When TiNiAs2 (Pnma) is calculated with r2SCAN, the avg. Im ε_inter for λ from 800 to 2500 nm is 34.
We ran r2SCAN on B1 Ti1 V2 (Cmcm, No. 63) and found that its avg. Im ε_inter for λ from 800 to 2500 nm is 45.
We ran r2SCAN on Al6 Cr1 Hf1 (P4/mmm, No. 123) and found that its avg. Im ε_inter for λ from 800 to 2500 nm is 38.
When Y6MgS8 (Fm-3m) is calculated with r2SCAN, the avg. Im ε_inter for λ from 800 to 2500 nm is 0.83.
When C2 Se1 Ti4 (Cmcm, No. 63) is calculated with r2SCAN, the avg. Im ε_inter for λ from 800 to 2500 nm is 37.
We ran r2SCAN on Pt2 W1 Zn1 (P4/mmm, No. 123) and found that its avg. Im ε_inter for λ from 800 to 2500 nm is 41.
We ran r2SCAN on Ge4 Ni4 Sc1 Zr2 (Immm, No. 71) and found that its avg. Im ε_inter for λ from 800 to 2500 nm is 25.
We ran r2SCAN on Al1 Nb1 Ni2 (P6_3/mmc, No. 194) and found that its avg. Im ε_inter for λ from 800 to 2500 nm is 22.
When La1 Pd1 Sn2 (Cmcm, No. 63) is calculated with r2SCAN, the avg. Im ε_inter for λ from 800 to 2500 nm is 24.
When Sr2PdCuP2 (P-6m2) is calculated with r2SCAN, the avg. Im ε_inter for λ from 800 to 2500 nm is 6.3.
When C1 La4 S1 Se2 (P2/m, No. 10) is calculated with r2SCAN+rVV10, the avg. Im ε_inter for λ from 800 to 2500 nm is 11.
When La3 Si7 Sr2 (P-62m, No. 189) is calculated with r2SCAN, the avg. Im ε_inter for λ from 800 to 2500 nm is 26.
We ran r2SCAN on Au3 Ge4 La2 Mg1 (P-4m2, No. 115) and found that its avg. Im ε_inter for λ from 800 to 2500 nm is 28.